- Ga4Re3MnSi4 (#107): SOGGA11 unit cell volume (24 atoms) 337.2 Å³, volume per atom 14.05 Å³
- L12 Sn3La: PBEsol unit cell volume (4 atoms) 105.9 Å³
- Al4Ga6ScYN12 (#5): MACE-MPA-0 (machine-learned potential) unit cell volume (Z = 2) 576.3 Å³
- Li2SrCrO4 (P3121): PBE+U unit cell volume 298.8 Å³, number of atoms in the cell 24
- SnAu4Sc (#191): PBEsol unit cell volume (Z = 1) 113.2 Å³
- InSc2GaN4 (#139): PBE unit cell volume 185.8 Å³, number of atoms in the cell 16, volume per atom 11.61 Å³
- InAu2Zr2 (#127): MACE-MPA-0 (machine-learned potential) unit cell volume (10 atoms) 210.9 Å³
- In4CoNi7 (#187): MACE-MPA-0 (machine-learned potential) unit cell volume 169.6 Å³, number of atoms in the cell 12